## Cu3AsSe4 in P-43m
PBEsol results
unit cell volume (Z = 1): 168.0 Å³